{"formula": "CuMoO4", "sg": "P2/c", "xc": "SevenNet-l3i5 (machine-learned potential)", "unit-cell volume (Z = 2) [Å³]": 136.7}
{"formula": "Ga7P4As2Sb", "sg": "R3m", "xc": "PET-OMAD-S+D3(BJ) (machine-learned potential)", "cell volume (hexagonal axes, Z = 3) [Å³]": 892.6}
{"formula": "H3 Nb2 Se6 Ta1", "sg": "#8", "xc": "r2SCAN+D3(BJ)", "cell volume V [Å³]": 403.3, "number of atoms in the cell": 24}
{"formula": "Ni1 Pr5 Sb2", "sg": "#55", "xc": "r2SCAN+rVV10", "unit cell volume [Å³]": 474.9, "number of atoms in the cell": 16, "volume per atom [Å³]": 29.68}
{"formula": "Mg1 O6 Sc2 Si1", "sg": "#87", "xc": "DFT (PBEsol)", "volume of the unit cell [Å³]": 188.9, "number of atoms in the cell": 20, "volume per atom [Å³]": 9.447}
{"formula": "WMo", "sg": "P21/m", "xc": "DFT-LDA", "cell volume V [Å³]": 61.19, "number of formula units Z": 2}
{"formula": "B2 H7 Na1", "sg": "#34", "xc": "r2SCAN meta-GGA", "volume of the unit cell (Z = 2) [Å³]": 177.0}
{"formula": "As2 Ba1 Ni1 W1", "sg": "#119", "xc": "SevenNet-0 (machine-learned potential)", "cell volume V [Å³]": 216.3, "number of formula units Z": 2, "volume per atom [Å³]": 21.63}
{"formula": "Hg1 Mg1 Te2", "sg": "#160", "xc": "r2SCAN+rVV10", "cell volume (hexagonal axes) [Å³]": 408.6, "number of formula units Z": 3}
{"formula": "distrontium cerium oxide", "sg": "#55", "xc": "r2SCAN meta-GGA", "volume of the unit cell [Å³]": 228.6, "number of formula units Z": 2}
{"formula": "Al2 La1 Pd4 Y1", "sg": "#187", "xc": "r2SCAN meta-GGA", "unit cell volume (Z = 1) [Å³]": 157.8}
{"formula": "Hf3C2O", "sg": "P-3m1", "xc": "HSE12s+SOC", "unit cell volume (Z = 1) [Å³]": 73.85}